Computed values

Formula & Space group & Functional & Remark & Result \\
\hline
La3Mg3Al8 & Immm & DFT (r2SCAN) & - & volume of the unit cell 630.0 Å³; number of atoms in the cell 28 \\
monoclinic ScTe$_{3}$ & P2$_{1}$/m, monoclinic & r²SCAN+rVV10 & - & unit cell volume 239.2 Å³; number of formula units Z 2; volume per atom 29.90 Å³ \\
chalcopyrite cadmium silicon arsenide & I$\bar{4}$2d, tetragonal & SCAN+rVV10 & - & unit cell volume (Z = 4) 378.1 Å³; volume per atom 23.63 Å³ \\
GaC & P-3m1 & r²SCAN+rVV10 & - & conventional cell volume (Z = 2) 49.28 Å³ \\
cubic LaAg & Pm$\bar{3}$m, cubic & RPBE & - & volume of the unit cell 58.15 Å³; number of atoms in the cell 2; volume per atom 29.07 Å³ \\
rhombohedral Al$_{3}$Se$_{2}$ & R$\bar{3}$m, rhombohedral & DFT-PBEsol & - & unit cell volume (hexagonal axes) 291.8 Å³; number of atoms in the cell 15; volume per atom 19.46 Å³ \\
FrAm(PO4)2 & C2/m & DFT (r2SCAN) & - & unit-cell volume 434.9 Å³; number of formula units Z 2; volume per atom 18.12 Å³ \\
cubic Mg$_{3}$Dy & Fm$\bar{3}$m, cubic & rMS-RPBEl & not the ground state & unit-cell volume (Z = 4) 413.0 Å³ \\